Simulation summary

When Ba2SrNb3O9 (Cmmm) is calculated with SevenNet-l3i5 (machine-learned potential), the E_f is -2.76 eV atom⁻¹.